Simulation summary

HgBeTe2 in I-42d, Te-site F (F_Te), in the growth that favours it most / r2SCAN+rVV10 with HSE06 band edges / E$_{form}$ at the VBM (q = +1): 1.33 eV / E$_{form}$ at the VBM (q = 0): 2.43 eV / E$_{form}$ at the VBM (q = -1): 2.68 eV / E$_{form}$ at the VBM (q = -2): 4.30 eV / E$_{form}$ at the VBM (q = -3): 5.45 eV
Co$_{2}$SiO$_{4}$ in Fd$\bar{3}$m, cubic / r2SCAN+U / avg. spin mag. moment per Co (own + induced): 3 μB
SnGe$_{5}$S$_{2}$Te$_{4}$ in Cm, monoclinic, uniaxial strain ε = -2% along [100] / GGA-PBEsol (remark: doubtful: the cells may differ in a second way, such as a distortion that only some of them made, so their differences needn't come from the stated change) / computed lowest direct bandgap: 0.395 eV
Cs$_{3}$Re$_{2}$OF$_{10}$ in I4/mmm, tetragonal / r²SCAN / Cs 5p electron count per atom (filled states): 6.0 / occupied Cs 5p band center relative to the valence band maximum: -7.66 eV / Re 5d electron count per atom (filled states): 4.3 / occupied Re 5d band center relative to the valence band maximum: -4.23 eV / O 2p electron count per atom (filled states): 4.7 / occupied O 2p band center relative to the valence band maximum: -5.89 eV
BiSBr in P2$_{1}$/m, monoclinic, (100)-plane biaxial strain: +1.6% / LDA / lowest zone-centre optic mode frequency (negative when imaginary): 37.77 cm^-1
TiCoB in Pnma, orthorhombic / r²SCAN / CIE L*: 80 / color coordinate a*: 1 / CIELAB b*: 2 / metric chroma C*$_{ab}$: 2
sapphire (Al$_{2}$O$_{3}$), $\mathrm{Si_{Al}}$–$\mathrm{La_{Al}}$ center / HSE / binding energy of the complex for E$_{F}$ at the VBM (energy cost of separating the pair): -0.37 eV / binding energy of the complex for E$_{F}$ at midgap (energy cost of separating the pair): 0.23 eV / binding energy of the complex for neutral pair from neutral constituents (energy cost of separating the pair): 0.38 eV
Tl$_{4}$Y$_{3}$NpSe$_{8}$ in R$\bar{3}$m, rhombohedral / r2SCAN+rVV10 / formation energy: -1.54 eV/atom
CuHg$_{2}$AlSe$_{4}$ in I$\bar{4}$, tetragonal, point defect $\mathrm{Cu_{Al}}$, under the most favorable growth conditions for the defect / r2SCAN+rVV10 with HSE06 band edges (remark: further charges may be stable) / E$_{form}$ at the VBM (q = -1): 0.87 eV / E$_{form}$ at the VBM (q = -2): 1.84 eV
monoclinic Ce2 Na3 Pr1 S6 in C2/m, No. 12 / r²SCAN (remark: 4f levels left out) / convex hull distance ΔE$_{hull}$: 0.0 meV per atom / mass per unit volume: 3.79 g/cm3 / M$_{tot}$ (excl. Pr 4f): 2 μB per formula unit
PuSn$_{4}$Te$_{5}$ in I4/mmm, tetragonal / r2SCAN+rVV10 / plutonium site moment: 5.39 μB
NaCl-type TmP / r²SCAN / Tm–P nearest-neighbor distance: 2.79 Å
tetragonal Mg$_{2}$CoH$_{5}$(201) surface, outermost layer 2 H (out of CoH$_{4}$), subsurface a half layer of Mg, CoH$_{2}$ (out of CoH$_{4}$) and Mg$_{2}$H$_{2}$ / r²SCAN / surface energy per unit area: 0.78 J/m^2
Al$_{6}$PAs$_{4}$Sb in P3m1, trigonal / r²SCAN / lowest zone-centre optic mode frequency (negative when imaginary): 42.10 cm^-1
AgIn$_{2}$SbTe$_{2}$ in I$\bar{4}$m2, tetragonal, hole-type charge carriers / r2SCAN + SOC (remark: The undoped crystal's own electrons and holes change the coefficient by 10 μV/K or more up to 10¹⁹ per cm³ at 300 K, up to 10¹⁹ at 600 K and up to 10²⁰ at 900 K, and the second set's often at heavier doping and lower temperature too. Those values, of which some even have their sign reversed, hang on the gap, and on giving electrons and holes the same relaxation time. r2SCAN usually makes a gap too narrow. HSE06 gives these bands a gap of 0.28 eV) / Seebeck coefficient S at T = 600 K and doping concentration 1e+18 cm⁻³: -47 μV K⁻¹ / Seebeck coefficient S at T = 600 K and doping concentration 1e+19 cm⁻³: 138 μV K⁻¹ / Seebeck coefficient S at T = 600 K and doping concentration 1e+20 cm⁻³: 162 μV K⁻¹ / Seebeck coefficient S at T = 600 K and doping concentration 1e+21 cm⁻³: 62 μV K⁻¹
Hg$_{4}$Zn$_{2}$Se$_{3}$Te$_{2}$S in Cm, monoclinic / r²SCAN / atomic volume: 28.5 Å³ per atom
Na$_{4}$AgAuAs$_{2}$ in C2/m, monoclinic / r²SCAN / convex hull distance ΔE$_{hull}$: 0.0 meV per atom / atomisation energy per atom: 2.58 eV/atom / mass per unit volume: 5.03 g/cm3 / ΔH$_{f}$ (incl. SOC): -0.537 eV/atom
Y$_{4}$RuTe$_{3}$ in Cmmm, orthorhombic / r2SCAN+rVV10 / density of electronic states at ε$_{F}$: 0.62 per eV per atom
USn$_{2}$Se$_{4}$ in Pbam, orthorhombic / r2SCAN+rVV10 / convex hull distance ΔE$_{hull}$: 39 meV per atom / atomisation energy per atom: 4.28 eV/atom / mass per unit volume: 6.15 g/cm3 / ΔH$_{f}$ (incl. SOC): -0.880 eV/atom
RuRh$_{2}$Ga$_{3}$ in P4/mmm, tetragonal / r²SCAN / shear elastic modulus: 96.3 GPa / elastic modulus (E): 252 GPa / Poisson coefficient: 0.31 / mass per unit volume: 10.6 g/cm3 / B: 217 GPa / elastic anisotropy (universal index): 0.00
LaNiCu$_{4}$ in P$\bar{6}$m2, hexagonal / r²SCAN / Ni–Cu nearest-neighbor distance: 2.50 Å / first-neighbor distance r(Cu–Cu): 2.51 Å / La–Ni nearest-neighbor distance: 2.93 Å
Nb$_{6}$NiCu in Pm$\bar{3}$, cubic / HISS+SOC / atomic volume: 16.3 Å³ per atom
HgMnF$_{6}$ in R$\bar{3}$, rhombohedral / r2SCAN+U / m$_{h}$ (∥ ab): 6.5 m_0 / m$_{h}$* along c: 5.3 m_0
SrAgAsO$_{4}$(010) surface in Cmcm, orthorhombic, outermost layer a half layer of O, subsurface Ag / r²SCAN / height of occupied surface states above the valence-band maximum (VBM): 0.26 eV / direction-averaged surface stress (tensile positive): 0.9 N/m